First-principles data

* AgNaS (F-43m, #216): PBEsol average volume per atom 19.9 Å^3/atom
* Cs5AsS4Br2 (Amm2, #38): r2SCAN+rVV10 average volume per atom 40.7 Å^3/atom
* CuRh5Ti4 (P4/mmm, #123): r²SCAN average volume per atom 14.3 Å^3/atom
* NbInF6 (R-3m, #166): r²SCAN average volume per atom 16.8 Å^3/atom
* PdKCsO2 (C2/m, #12): mBEEF average volume per atom 20.0 Å^3/atom
* MgZnSSe (R3m), -2.4% biaxial strain in the (10-10) plane: LDA average volume per atom 21.8 Å^3/atom
* VFe14Co (Cmmm): r²SCAN average volume per atom 11.7 Å^3/atom
* ScYSi2O7 (C2, #5): r²SCAN average volume per atom 12.2 Å^3/atom
* CdZn2STe2 (C222), +1% biaxial strain in the (001) plane: PBEsol average volume per atom 24.2 Å^3/atom
* Rh2RuCo (P4/mmm, #123): r²SCAN average volume per atom 13.1 Å^3/atom
* CuRuTi4 (P4/mmm, #123): r²SCAN average volume per atom 15.3 Å^3/atom
* ordered Mg0.5Zn0.5S (I-42d, #122): PBEsol average volume per atom 20.8 Å^3/atom
* Ca2Bi2AlBO8 (Cm): PBEsol+D3 average volume per atom 12.8 Å^3/atom
* HgNpSnCl6 (P312): r2SCAN+rVV10 average volume per atom 36.4 Å^3/atom
* Y2Si5 (R-3m, #166): r²SCAN average volume per atom 19.6 Å^3/atom
* C19H12ClN3O (P-1, #2): r2SCAN+rVV10 average volume per atom 9.8 Å^3/atom